DFT results

Crystal, Space group, System, Functional, Remark, Result, measured
PdAg, "Fd-3m, no. 227", -, DFT-r2SCAN, -, atomic volume 15.9 Å^3/atom, -
2H-zinc monosulfide, -, -, GW (G₀W₀@PBE), -, "calculated direct gap Eg,dir 3.460 eV", "band gap = 3.91 eV (2H, 2 K, gap at Gamma)"
Zn2GeSiN4, Pc, +0.75% biaxial strain in the (001) plane, PBE+D3, -, directional harmonic mean hole mass ⟨1/mh*⟩⁻¹ 1.071 m_e, -
SBr4 (sulfur tetrabromide), "I-43m, no. 217", -, r2SCAN+rVV10, -, ΔHf 0.03 eV per atom, -
Y2Ni2I, "P63/mmc, no. 194", -, DFT-r2SCAN, -, calculated bandgap energy 0.00 eV, -
RbLi3Br4, "Pmn21, no. 31", -, r2SCAN+rVV10, -, net spin moment 0.00 μB per atom, -
VTcO6, "P1, no. 1", -, DFT-r2SCAN, -, electronic contribution to the dielectric constant 7.21; wavenumber of the softest optical phonon 152 cm^-1; highest Γ-point phonon frequency including LO–TO splitting 1060 cm^-1; refractive index for light polarised along the slowest principal axis 3.08; largest principal component of the Born dynamical charge on vanadium 9.19 e, -
PbSn2SSe2, "P-3m1, no. 164", "under biaxial strain of -3.6% in the (11-20) plane, other dimensions fixed", DFT-PBEsol, -, lowest zone-center optical phonon frequency (negative if imaginary) 61.91 cm^-1, -
Mn12Ge4N3, "P4/m, no. 83", -, DFT-r2SCAN, -, net spin moment 0.00 μB per atom, -
CaMgTi2N4, "R-3m, no. 166", -, DFT-r2SCAN, -, atomic volume 10.6 Å^3/atom, -
alpha-cesium trichlorochromate(II), -, in the ferromagnetic phase, DFT-r2SCAN, doubtful: it includes the strain energy of another functional's geometry, ΔHf -1.77 eV per atom, -
SrMg2As2, "I4/mmm, no. 139", -, DFT-r2SCAN, -, ΔHf -1.02 eV per atom, -
TbCoGa, "Pnma, no. 62", -, DFT-PBE, -, bulk modulus B 98 GPa, -
ScIn2Cl4F, "P4/mmm, no. 123", -, r2SCAN+rVV10, -, calculated Kane energy EP of the lowest direct interband transition 3.30 eV, -
bulk Janus 2H-MoSSe, -, +2% biaxial strain parallel to (0001), rev-vdW-DF2, -, energy relative to the unstrained structure 10.65 meV per atom; direction-averaged in-plane stress σip (positive for tension) 4.502 GPa, -
Ta3Ru2W, "P4/mmm, no. 123", -, DFT-r2SCAN, -, "in-plane ρ0 × λ (⊥ c) 11.20 10⁻¹⁶ Ω m²; bulk resistivity × MFP, c direction 28.41 10⁻¹⁶ Ω m²; ν (Hill average) 0.337; speed of sound (longitudinal, polycrystalline) 4.967 km/s; polycrystalline transverse sound velocity 2.461 km/s; Debye temperature (elastic) 325.7 K", -
ZrCo2CuB2, "Cmmm, no. 65", -, DFT-r2SCAN, -, ΔHf -0.29 eV per atom, -
CdAlSbTe, "R3m, no. 160", -, "r2SCAN, of the electrons alone, at long wavelengths", -, refractive index 3.005; birefringence Δn 0.057, -
Cs4K3NiO2(O2)3, "P-1, no. 2", -, r2SCAN+U, the magnetic order is undecided, maximum magnetic moment on an individual atom 0.79 Bohr magnetons; saturation magnetization 0.02 T; unsigned degree of spin polarisation at EF 92 %, -
Li2PtSb, "F-43m, no. 216", -, DFT-r2SCAN, -, net spin moment 0.00 μB per atom, -
RbSbTeO6, "Imma, no. 74", -, DFT-PBE, -, ΔHf -1.31 eV per atom, -
Rh5Zn2SiB2, "P4/mbm, no. 127", -, "a learned potential, at 300 K with vibrations, on a structure that the potential relaxed and DFT didn't", -, volume at 300 K from a machine-learned potential including vibrational effects 12.06 Å^3/atom, -
KPt2, "Fd-3m, no. 227", -, DFT-r2SCAN, -, net spin moment 0.00 μB per atom, -
He2MgNiF6, "R-3, no. 148", -, r2SCAN+U, -, calculated bandgap energy 1.87 eV, -
AlBN2, R3m, -, MS2, -, atomic volume 8.1 Å^3/atom, -
LuTaO4, I41/a, -, r2SCAN+rVV10, -, net spin moment 0.00 μB per atom, -
YSc2Al2N5, "Imm2, no. 44", -, r2SCAN+rVV10+SOC, -, directional harmonic mean hole mass ⟨1/mh*⟩⁻¹ 0.401 m_e, -
A15 trimolybdenum silicide, -, -, DFT-r2SCAN, -, electron-phonon coupling strength λ 0.428; electronic MFP λe (T = 300 K) 7.554 nm, -
CsAg3Se2, "C2/m, no. 12", -, r2SCAN+rVV10, -, density ρ 6.65 g/cm^3; energy relative to competing phases -20 meV per atom; cohesive energy of the solid 3.15 eV per atom, -
K3NbSe4, I-43m, -, r2SCAN+rVV10, -, atomic volume 31.3 Å^3/atom, -
Lu2Co2AlSi3, "Cm, no. 8", -, DFT-r2SCAN, -, atomic volume 15.2 Å^3/atom, -
pyrite-type SiP2, Pa-3, "neutral Si vacancy, 24-atom cell", DFT-r2SCAN, -, density of states within about 0.4 eV of the Fermi energy 0.289 states/eV per atom, -